First-principles data

MnScBr5 in C2/c, no. 15; DFT-PBEsol; volume of the conventional unit cell: 891.6 Å³; number of formula units Z: 4; volume per atom: 31.84 Å³
C17H13NOS2 in P-1, no. 2; r2SCAN+rVV10; volume of the conventional unit cell: 687.5 Å³; number of atoms in the cell: 68